- BaCuScS3 (space group Cmcm): r2SCAN, harmonic ratio of the lowest phonon gap's upper edge to its lower (1 if there is no gap) by r2SCAN 1, zero-point energy by r2SCAN 34.6 meV per atom, vibrational entropy at 298 K by r2SCAN 190.8 J/(mol K)
- CoSi (space group P21/c): r2SCAN, harmonic ratio of the lowest phonon gap's upper edge to its lower (1 if there is no gap) by r2SCAN 1, zero-point energy by r2SCAN 54.7 meV per atom, vibrational entropy at 298 K by r2SCAN 39.8 J/(mol K) [experimental value: CoSi (P213): standard entropy = 10.3 cal/(mol K) (single crystal, 298 K)]